Simulation summary

monoclinic Te2SeSO8 [Cm], (010) plane strained biaxially by +1%
functional: DFT (PBEsol)
lowest optical phonon frequency at Γ (imaginary shown as negative): -58.54 1/cm
mean electronic dielectric constant ε_∞: 4.678
direction-averaged n(0): 2.163

monoclinic MgZn5CdO7 [Cm]
functional: DFT (r2SCAN)
lowest optical phonon frequency at Γ (imaginary shown as negative): 49.33 1/cm

tetragonal WZnAl2 [I-4m2], 10 GPa
functional: PET-MAD-S 1.6 (machine-learned potential)
lowest optical phonon frequency at Γ (imaginary shown as negative): 162.7 1/cm

rhombohedral MgHg3S2Te2 [R3m], (0001) plane strained biaxially by -2%
functional: MACE-MPA-0 (machine-learned potential)
lowest optical phonon frequency at Γ (imaginary shown as negative): 19.29 1/cm

tetragonal CaLa2Ga3 [P4/mmm], under uniaxial strain of +2.4% in the [001] direction, other dimensions fixed
functional: DFT (r2SCAN)
lowest optical phonon frequency at Γ (imaginary shown as negative): 55.07 1/cm

monoclinic Zn3PdAg [C2/c], 5 GPa
functional: DFT (r2SCAN)
lowest optical phonon frequency at Γ (imaginary shown as negative): 50.21 1/cm

tetragonal Mg2AgAlSe4 [I-42m], (001) plane strained biaxially by +1.6%
functional: DFT (PBEsol)
lowest optical phonon frequency at Γ (imaginary shown as negative): 43.28 1/cm
mean electronic dielectric constant ε_∞: 5.861
direction-averaged n(0): 2.421
birefringence n_∥ − n_⊥ relative to the optic axis: -0.081

tetragonal Mg4Mn4Si3Ge [I4mm], uniaxial strain ∥ [110]: +1.5%
functional: DFT (PBEsol)
remark: not the ground state
lowest optical phonon frequency at Γ (imaginary shown as negative): 111.1 1/cm

MnCo2Ge [Fm-3m], at 2.5 GPa
functional: DFT (PBEsol)
lowest optical phonon frequency at Γ (imaginary shown as negative): 228.7 1/cm

tetragonal BaLa2O2 [I4/mmm]
functional: MACE-MPA-0 (machine-learned potential)
lowest optical phonon frequency at Γ (imaginary shown as negative): 38.70 1/cm

rhombohedral GeTe, under uniaxial strain of +1% in the [1-100] direction, other dimensions fixed
functional: DFT-LDA
lowest optical phonon frequency at Γ (imaginary shown as negative): 78.94 1/cm

orthorhombic MgScTiCSn [Pmmm]
functional: HSE03
lowest optical phonon frequency at Γ (imaginary shown as negative): 126.2 1/cm

hexagonal SrAuSi [P6_3/mmc]
functional: DFT (PBEsol)
lowest optical phonon frequency at Γ (imaginary shown as negative): 53.51 1/cm

VIr8 [I4/mmm]
functional: MACE-MPA-0 (machine-learned potential)
lowest optical phonon frequency at Γ (imaginary shown as negative): 96.97 1/cm

tetragonal La2AsO2 [I4/mmm]
functional: SevenNet-l3i5 (machine-learned potential)
lowest optical phonon frequency at Γ (imaginary shown as negative): 84.05 1/cm

rhombohedral Zr2VAl3 [R-3m], uniaxial strain ∥ [0001]: -2.4%
functional: hybrid DFT (HSE06)
remark: doubtful
lowest optical phonon frequency at Γ (imaginary shown as negative): 135.6 1/cm